{"formula": "orthorhombic BiW7Ta24", "sg": "Fmmm, no. 69", "case": "single bismuth impurity atom", "xc": "r²SCAN", "impurity solution enthalpy [eV]": 1.35, "enthalpy of solution of the dopant at saturation [eV]": 1.35, "ΔV per solute atom [Å^3]": 8.0}